First-principles data

With r2SCAN+rVV10, we obtain for C₁₃H₁₀N₂O [#4] an electrons per atom (filled shells, C 2p) of 2.8, a band centre from the valence band top (filled shells, C 2p) of -5.21 eV, an electrons per atom (filled shells, H 1s) of 0.7, a band centre from the valence band top (filled shells, H 1s) of -6.54 eV, an electrons per atom (filled shells, O 2p) of 4.7 and a band centre from the valence band top (filled shells, O 2p) of -5.36 eV.
With r2SCAN+rVV10, we obtain for C14H8Mn2N12W [P-1] an electrons per atom (filled shells, Mn 3d) of 5.2, a band centre from the valence band top (filled shells, Mn 3d) of -2.24 eV, an electrons per atom (filled shells, W 5d) of 4.7, a band centre from the valence band top (filled shells, W 5d) of -4.56 eV, an electrons per atom (filled shells, C 2p) of 2.6 and a band centre from the valence band top (filled shells, C 2p) of -5.24 eV.
Calculations on IrOF2 [Pca21] with r2SCAN+rVV10 yield an electrons per atom (filled shells, Ir 5d) of 6.6, a band centre from the Fermi level (filled shells, Ir 5d) of -3.43 eV, an electrons per atom (filled shells, O 2p) of 4.8, a band centre from the Fermi level (filled shells, O 2p) of -5.88 eV, an electrons per atom (filled shells, F 2p) of 5.5 and a band centre from the Fermi level (filled shells, F 2p) of -4.54 eV.
Calculations on SrAcAl₃O₇ [#35] with r²SCAN yield an electrons per atom (filled shells, Al 3p) of 0.7, a band centre from the valence band top (filled shells, Al 3p) of -2.83 eV, an electrons per atom (filled shells, Ac 6d) of 1.0, a band centre from the valence band top (filled shells, Ac 6d) of -2.10 eV, an electrons per atom (filled shells, Ac 5f) of 0.4 and a band centre from the valence band top (filled shells, Ac 5f) of -1.73 eV.
Calculations on Sr₂NAt [#166] with r2SCAN+rVV10 yield an electrons per atom (filled shells, N 2p) of 4.8, a band centre from the valence band top (filled shells, N 2p) of -0.35 eV, an electrons per atom (filled shells, At 6p) of 5.7 and a band centre from the valence band top (filled shells, At 6p) of -2.90 eV.
Calculations on La₂YAg₆ [#191] with r²SCAN yield an electrons per atom (filled shells, Ag 4d) of 9.8 and a band centre from the Fermi level (filled shells, Ag 4d) of -5.06 eV.
With r2SCAN+rVV10, we obtain for C₁₂H₇F₄I₂NO [#2] an electrons per atom (filled shells, N 2p) of 2.6, a band centre from the valence band top (filled shells, N 2p) of -7.04 eV, an electrons per atom (filled shells, I 5p) of 4.8, a band centre from the valence band top (filled shells, I 5p) of -1.46 eV, an electrons per atom (filled shells, F 2p) of 5.2 and a band centre from the valence band top (filled shells, F 2p) of -6.43 eV.
Calculations on VRe [#221] with r²SCAN yield an electrons per atom (filled shells, V 3d) of 3.9, a band centre from the Fermi level (filled shells, V 3d) of -2.60 eV, an electrons per atom (filled shells, Re 5d) of 6.0 and a band centre from the Fermi level (filled shells, Re 5d) of -3.10 eV.
With r²SCAN, we obtain for AgNiSe₃ [#12] an electrons per atom (filled shells, Ag 4d) of 9.8, a band centre from the Fermi level (filled shells, Ag 4d) of -3.94 eV, an electrons per atom (filled shells, Ni 3d) of 8.6, a band centre from the Fermi level (filled shells, Ni 3d) of -2.36 eV, an electrons per atom (filled shells, Se 4p) of 4.4 and a band centre from the Fermi level (filled shells, Se 4p) of -3.67 eV.
Calculations on RhZn13 [C2/m] with r²SCAN yield an electrons per atom (filled shells, Rh 4d) of 8.9, a band centre from the Fermi level (filled shells, Rh 4d) of -3.09 eV, an electrons per atom (filled shells, Zn 3d) of 10 and a band centre from the Fermi level (filled shells, Zn 3d) of -7.96 eV.
Calculations on Ba₃PTe [#11] with r2SCAN+rVV10 yield an electrons per atom (filled shells, Te 5p) of 5.4 and a band centre from the Fermi level (filled shells, Te 5p) of -2.93 eV.
Calculations on TiRhAu [#44] with r²SCAN yield an electrons per atom (filled shells, Ti 3d) of 2.8, a band centre from the Fermi level (filled shells, Ti 3d) of -2.33 eV, an electrons per atom (filled shells, Rh 4d) of 8.4, a band centre from the Fermi level (filled shells, Rh 4d) of -2.55 eV, an electrons per atom (filled shells, Au 5d) of 9.6 and a band centre from the Fermi level (filled shells, Au 5d) of -4.90 eV.
Calculations on LiB15 [Imma] with r²SCAN yield an electrons per atom (filled shells, B 2p) of 2.4 and a band centre from the Fermi level (filled shells, B 2p) of -4.93 eV.
Calculations on FrPaTe₃ [#221] with r2SCAN+rVV10 yield an electrons per atom (filled shells, Pa 6d) of 3.0, an electrons per atom (filled shells, Pa 5f) of 1.8, a band centre from the valence band top (filled shells, Pa 5f) of -1.50 eV, an electrons per atom (filled shells, Te 5s) of 1.7, a band centre from the valence band top (filled shells, Te 5s) of -10.61 eV and an electrons per atom (filled shells, Te 5p) of 4.4.
Calculations on YScAg2Ge2 [P3m1] with r²SCAN yield an electrons per atom (filled shells, Ge 4s) of 1.5, a band centre from the Fermi level (filled shells, Ge 4s) of -9.26 eV, an electrons per atom (filled shells, Ge 4p) of 3.4 and a band centre from the Fermi level (filled shells, Ge 4p) of -3.02 eV.
Calculations on MnFeGa [#107] with r²SCAN yield an electrons per atom (filled shells, Mn 3d) of 5.7, a band centre from the Fermi level (filled shells, Mn 3d) of -2.52 eV, an electrons per atom (filled shells, Fe 3d) of 6.8, a band centre from the Fermi level (filled shells, Fe 3d) of -2.59 eV, an electrons per atom (filled shells, Ga 4s) of 1.2 and a band centre from the Fermi level (filled shells, Ga 4s) of -7.44 eV.
With r²SCAN, we obtain for SrRh2Ga5 [Immm] an electrons per atom (filled shells, Rh 4d) of 8.4, a band centre from the Fermi level (filled shells, Rh 4d) of -2.77 eV, an electrons per atom (filled shells, Ga 4s) of 1.1, a band centre from the Fermi level (filled shells, Ga 4s) of -6.44 eV, an electrons per atom (filled shells, Ga 4p) of 2.1 and a band centre from the Fermi level (filled shells, Ga 4p) of -3.35 eV.
With r2SCAN+rVV10, we obtain for Eu₃PbN [#221] an electrons per atom (filled shells, Eu 5d) of 1.4, a band centre from the Fermi level (filled shells, Eu 5d) of -1.77 eV, an electrons per atom (filled shells, Eu 4f) of 6.7, a band centre from the Fermi level (filled shells, Eu 4f) of -0.35 eV, an electrons per atom (filled shells, Pb 6s) of 1.4 and a band centre from the Fermi level (filled shells, Pb 6s) of -7.96 eV.
With r²SCAN, we obtain for Zr₂WNi [#123] an electrons per atom (filled shells, Zr 4d) of 3.1, a band centre from the Fermi level (filled shells, Zr 4d) of -2.13 eV, an electrons per atom (filled shells, W 5d) of 5.1, a band centre from the Fermi level (filled shells, W 5d) of -1.69 eV, an electrons per atom (filled shells, Ni 3d) of 8.8 and a band centre from the Fermi level (filled shells, Ni 3d) of -2.12 eV.
Calculations on Sc₄AlGeN₂ [#187] with r²SCAN yield an electrons per atom (filled shells, Sc 3d) of 1.7, a band centre from the Fermi level (filled shells, Sc 3d) of -2.54 eV, an electrons per atom (filled shells, Al 3p) of 2.4, a band centre from the Fermi level (filled shells, Al 3p) of -1.98 eV, an electrons per atom (filled shells, Ge 4s) of 1.5 and a band centre from the Fermi level (filled shells, Ge 4s) of -8.43 eV.
With r²SCAN, we obtain for RbPaWO6 [Imma] an electrons per atom (filled shells, W 5d) of 3.0, a band centre from the valence band top (filled shells, W 5d) of -4.35 eV, an electrons per atom (filled shells, O 2p) of 4.7 and a band centre from the valence band top (filled shells, O 2p) of -2.24 eV.
With r²SCAN, we obtain for Pt₂Si₃ [#194] an electrons per atom (filled shells, Pt 5d) of 8.9, a band centre from the Fermi level (filled shells, Pt 5d) of -5.17 eV, an electrons per atom (filled shells, Si 3p) of 2.7 and a band centre from the Fermi level (filled shells, Si 3p) of -4.86 eV.
Calculations on CsZn₄(BO₃)(PO₄)₂ [#11] with r²SCAN yield an electrons per atom (filled shells, Cs 5p) of 6.0, a band centre from the valence band top (filled shells, Cs 5p) of -5.97 eV, an electrons per atom (filled shells, Zn 3d) of 9.9, a band centre from the valence band top (filled shells, Zn 3d) of -4.01 eV, an electrons per atom (filled shells, B 2p) of 1.0 and a band centre from the valence band top (filled shells, B 2p) of -4.49 eV.
With r²SCAN, we obtain for Sc₆HfZr₃ [#11] an electrons per atom (filled shells, Sc 3d) of 1.8, a band centre from the Fermi level (filled shells, Sc 3d) of -0.93 eV, an electrons per atom (filled shells, Hf 5d) of 3.1, a band centre from the Fermi level (filled shells, Hf 5d) of -1.07 eV, an electrons per atom (filled shells, Zr 4d) of 3.3 and a band centre from the Fermi level (filled shells, Zr 4d) of -1.11 eV.